First-principles data

r²SCAN gives Ag1 Cd1 Cu1 Si1 Te4 in I-4, no. 82 a volume of 29.7 Å³ per atom.

r²SCAN gives Rh3 Sr2 Zn1 in R-3m, no. 166 a density of states within about 0.4 eV of the Fermi level of 0.812 states/eV per atom.

HSE gives Br1 Cd1 in C2/m, no. 12 a theoretical least direct gap of 3.05 eV and a theoretical band gap with spin-orbit coupling of 2.91 eV.

r²SCAN predicts that the Ga 2p level in As7 Ga8 Sb1 in F-43m, no. 216 (reference: gallium, in space group 64) has a binding energy from the valence band top of 1116.76 eV, a binding energy shift of 0.36 eV, an initial state part of the shift of -0.19 eV and a screening part of the shift of 0.55 eV.

r2SCAN with HSE06 band edges gives the Si(110)–Ru2Si interface, with Y segregated at the interface (remark: this method failed its lab check) an electron barrier of 0.33 eV and a hole barrier of 0.79 eV.

HSE predicts that the (11-20) surface of Rb2LiCoCl6 in P-3m1 (10.3 Å film) has a theoretical band gap of 3.07 eV.

r2SCANh predicts that Ba1 O6 Se1 Sn1 in P312, no. 149 has a theoretical band gap of 3.89 eV.

HSE predicts that MgHgS2 in Pmc21 has a theoretical band gap of 2.11 eV.